DFT results

* Sr2NbO4 (space group I4/mmm): r2SCAN+rVV10 density 5.44 g/cm³, energy above competing phases 23 meV/atom, cohesive energy 6.25 eV/atom, states at Fermi level 0.22 per eV per atom
* GdZrN2 (space group R-3m): DFT-PBE magnetic moment 0.00 μB/atom
* AlAsO3 (space group R-3), orbitals: Al As O: DFT (r2SCAN) exfoliation energy 3.1 meV/Å², share of Al s at the top of a free layer's filled states 0.0 %, share of Al p at the top of a free layer's filled states 0.0 %, share of As s at the top of a free layer's filled states 14 %, share of As p at the top of a free layer's filled states 19 %, share of O s at the top of a free layer's filled states 0.0 %
* Al5GaNP2As3 (space group Cm), neutral Ga self-interstitial (Ga_i), 36-atom cell, from the pure elements: PET-OMat-S (machine-learned potential) formation energy 1.22 eV